Simulation summary

formula, symmetry, theory, result
Pt9AlSn2, P4/mmm, N12, unit-cell volume (Z = 1) 187.9 Å³
Rb2Sn2H5Br, P4/mmm, DFT-PBE, unit-cell volume 225.8 Å³; number of formula units Z 1